1. Cu3V2Sb4 (P63/mmc): DFT (PBE) unit cell volume (18 atoms) 338.0 Å³
2. Ba2PtCuSb2 (P-6m2): DFT (LDA) unit cell volume 166.3 Å³, number of atoms in the cell 6
3. TiVO4 (I-4m2): DFT (PBE) unit cell volume (12 atoms) 136.2 Å³
4. LiZn2BS4 (Pna21): hybrid DFT (HSE06) volume of the unit cell (32 atoms) 553.0 Å³
5. AgCuSn2 (P-3m1): DFT (PBEsol) volume of the conventional unit cell (Z = 1) 81.30 Å³
6. Hf3TiRh4P4 (P-43m): hybrid DFT (HSE06) cell volume 201.8 Å³, number of atoms in the cell 12
7. Rh4NiPtAl6 (C2/m): DFT (r2SCAN) unit cell volume (24 atoms) 317.7 Å³, volume per atom 13.24 Å³
8. Ti2SiGeO8 (Pmma): DFT (r2SCAN) unit cell volume 228.5 Å³, number of formula units Z 2